Calculations on TlSe-type TlInSe2 with r2SCAN+rVV10 yield a conventional cell volume of 445.6 Å³ and a number of formula units Z of 4.

With LAK, we obtain for KTaO3 (Pm-3m) a unit-cell volume (5 atoms) of 64.69 Å³.

Calculations on SrNi4Si2 (I4/mcm) with DFT (r2SCAN) yield a unit cell volume (Z = 4) of 391.4 Å³.

Calculations on YPdSn2 (Cmcm) with DFT (r2SCAN) yield a unit cell volume (16 atoms) of 363.2 Å³.